According to DFT (r2SCAN), YMgSnH (space group P-6m2) has a total magnetic moment per formula unit of 0.00 μB. According to rSCAN, SrVO2H (space group P4/mmm) has a total magnetic moment per formula unit of 0.00 μB. According to DFT (r2SCAN), Zr3S2 (space group R32) has a total magnetic moment per formula unit of 0.00 μB. At the DFT-PBEsol level, PdPt4Ni3 (space group I4/mmm) (remark: doubtful; another spin order may be lower) shows a total magnetic moment per formula unit of 3.66 μB. At the DFT-PBE level, YMn6Sn5Ge (space group P-6m2) (remark: other calculations of this phase find no net moment) shows a total magnetic moment per formula unit of 12.66 μB. According to DFT (r2SCAN), Mg4ZrAg5 (space group P4/mmm) has a total magnetic moment per formula unit of 0.77 μB. At the DFT-PBE level, YB4 (space group P4/mbm) shows a total magnetic moment per formula unit of 0.00 μB. At the vdW-DF-cx level, MnRuBi3P (space group Pm) (remark: not the ground state) shows a total magnetic moment per formula unit of 3.07 μB. According to hybrid DFT (HSE06), MgMn3STe3 (space group Amm2) (remark: not the ground state) has a total magnetic moment per formula unit of 15.00 μB. According to optB86b-vdW, Na2Li7As3 (space group P-3m1) has a total magnetic moment per formula unit of 0.00 μB. According to r2SCAN+U, Cr5N6 (space group P6_3/mcm) has a total magnetic moment per formula unit of 0.00 μB. According to r2SCAN+U, LaW4O12 (space group Im-3m) (remark: the magnetic order is undecided) has a total magnetic moment per formula unit of 0.63 μB. According to BEEF-vdW, Hf2MnCo3 (space group R-3m) has a total magnetic moment per formula unit of 2.95 μB. According to B3LYP, CuHg(SeO3)2 (space group P2_1/c) (remark: it relaxed far from the starting structure; in its own antiferromagnetic order) has a total magnetic moment per formula unit of 0.00 μB. According to rev-vdW-DF2, CrV2CN2 (space group Fmmm) has a total magnetic moment per formula unit of 0.00 μB. According to r2SCAN+rVV10, TiSnO4 (space group P-42_1m) has a total magnetic moment per formula unit of 0.00 μB. At the optB86b-vdW level, Fe3CoMnNi (space group P4mm) (remark: another spin order may be lower) shows a total magnetic moment per formula unit of 10.73 μB. At the DFT (r2SCAN) level, Rb2SrCo2F8 (space group R-3m) (remark: another spin order may be lower) shows a total magnetic moment per formula unit of 6.01 μB. According to r2SCAN+rVV10, LaYO2(CN2) (space group Pbam) has a total magnetic moment per formula unit of 0.00 μB. According to r2SCAN+rVV10, Au2SiF8 (space group P-1) has a total magnetic moment per formula unit of 0.00 μB. At the hybrid DFT (HSE06) level, Ti4CoSe8 (space group C2/m) shows a total magnetic moment per formula unit of 1.24 μB. According to DFT-PBE, SmRhBi (space group F-43m) (remark: 4f moments left out) has a total magnetic moment per formula unit of 0.00 μB. At the DFT (r2SCAN) level, BiNb2S4 (space group R-3m) shows a total magnetic moment per formula unit of 0.00 μB. At the HSE12s level, La2Co17 (space group R-3m) shows a total magnetic moment per formula unit of 31.35 μB. According to r2SCAN+rVV10, Ag3RhHfO5 (space group P-1) (remark: the magnetic order is undecided) has a total magnetic moment per formula unit of 0.34 μB. According to DFT (r2SCAN), Sr3In11 (space group Immm) has a total magnetic moment per formula unit of 0.00 μB. According to r2SCAN+U, Sr2CoScO5 (space group P2_1) has a total magnetic moment per formula unit of 0.00 μB. According to r2SCAN+U+rVV10, CsYMnI6 (space group P312) has a total magnetic moment per formula unit of 5.00 μB. According to DFT (r2SCAN), SrZnS2 (space group P6_3mc) has a total magnetic moment per formula unit of 0.00 μB. At the r2SCAN+U+rVV10 level, Ca2Cu(PO4)2 (space group C2/m) shows a total magnetic moment per formula unit of 0.00 μB. According to r2SCAN+U, Sr2VWO6 (space group C2/m) has a total magnetic moment per formula unit of 0.00 μB. According to r2SCAN+rVV10, Rb13Ag2P5 (space group P6_3/mmc) has a total magnetic moment per formula unit of 0.00 μB.